Computed values

r2SCAN+rVV10 run on orthorhombic ordered Sn0.5Si0.5C3 [Amm2], uniaxial strain ∥ [010]: +1% finished: volume = 15.8 Å³ per atom
r2SCAN+U run on rhombohedral cobalt tin oxide (CoSnO3) [R-3] (remark: without LO-TO splitting) finished: highest zone-center phonon = 631 cm⁻¹
r2SCAN shifted to the HSE06 gap run on Mg6HfO8 [Fm-3m] finished: refractive index at long wavelengths = 1.76, electronic permittivity = 3.11, refractive index at 589 nm = 1.78, Abbe number = 56, onset of direct absorption at 1 per μm = 6.24 eV, calculated onset above band gap = 0.05 eV
r²SCAN run on orthorhombic scandium zinc carbide (Sc3ZnC) [Imma] finished: absorption of a small sphere in water (400 to 700 nm) = 14 μm²/μm³, absorption of a small sphere in water (700 to 1350 nm) = 5.2 μm²/μm³
r²SCAN run on orthorhombic ordered Ta2.2Nb0.8B4 [Immm] finished: mean Bader charge (Ta) = 1.20 e, mean Bader charge (Nb) = 1.42 e, mean Bader charge (B) = -0.94 e
r²SCAN run on rhombohedral intermetallic CaLa2Co9 [R-3m] finished: states at the Fermi level = 0.70 per eV per atom
r²SCAN run on trigonal Ca3ZnGe5O14 [P321], at a temperature of 300 K finished: cubic forces at classical thermal displacements percent of harmonic = 15, four phonon percent of heat carrying phonons scattering = 14, tunnelling percent of conductivity = 47
r²SCAN run on orthorhombic intermetallic Sr2AgHg [Amm2] finished: nearest neighbours (Ag–Hg) = 2.99 Å, nearest neighbours (Sr–Ag) = 3.39 Å, nearest neighbours (Sr–Hg) = 3.39 Å
PBEsol run on orthorhombic nickel iridium antimonide (NiIrSb3) [Pnma] finished: volume = 20.1 Å³ per atom
r2SCAN+rVV10 run on C12H10ClFN2O2 [P-1] finished: elastic constant (C24) = -0.1 GPa, elastic constant (C25) = 1.3 GPa, elastic constant (C26) = 1.3 GPa, elastic constant (C34) = -7.9 GPa, elastic constant (C35) = 2.8 GPa, elastic constant (C36) = 2.1 GPa
r²SCAN run on tetragonal intermetallic FeNiIr4Ga2 [P4/mmm] finished: resistivity times mean free path along worst axis = 16.3 ×10⁻¹⁶ Ω m², spin polarisation of current = 63 %
r²SCAN run on monoclinic calcium platinum silicide (Ca2PtSi2) [C2/m] finished: formation energy = -0.79 eV per atom